DFT results

Hf2Ni3Ga5 (Cmc2_1) | r2SCAN | density of states at the Fermi level 0.35 per eV per atom
Lu3Cu4Ge4 (Immm) | r2SCAN | stiffness matrix element C44 72.4 GPa | stiffness matrix element C55 69.9 GPa | stiffness matrix element C66 93.9 GPa
MgTa2Zr (P4mm) | r²SCAN-L | V/N 19.9 A^3/atom
MnB2I8 (C2/m) | r²SCAN+U+rVV10 | energy above the convex hull 52 meV/atom | mass density 4.54 g/cm³ | ΔHf (incl. SOC) -0.214 eV/atom
UHICl (R3m) | r²SCAN+rVV10 | occupation n_6d per U atom 1.9 | VBM-referenced center of mass of the occupied U 6d partial DOS -4.69 eV | occupation n_5f per U atom 3.2 | VBM-referenced center of mass of the occupied U 5f partial DOS -0.31 eV | occupation n_1s per H atom 1.1 | VBM-referenced center of mass of the occupied H 1s partial DOS -4.36 eV
PrCd3P3 (P6_3/mmc) | r2SCAN | rate of change of the top mode's frequency with pressure 8.1 cm-1/GPa | Grüneisen constant of the highest-frequency vibration 1.76 | min. Grüneisen γ (modes ≥ 50 cm-1) 0.4 | elastic bulk modulus 67 GPa
Sr2BiScO6 (P2_1/c), O vacancy (VO), 4e Wyckoff site, (x, y, z) = (0.25, 0.71, 0.04) | r²SCAN with HSE06 band edges (remark: further charges may be stable) | (1+/2+) defect level above the top of the valence band 1.92 eV | (1+/2+) defect level below the bottom of the conduction band 1.79 eV | (0/1+) defect level above the top of the valence band 1.97 eV | (0/1+) defect level below the bottom of the conduction band 1.74 eV
Mn2Ni (I41/amd) | r2SCAN | ρλ along the worst axis 47.5 ×10⁻¹⁶ Ω m²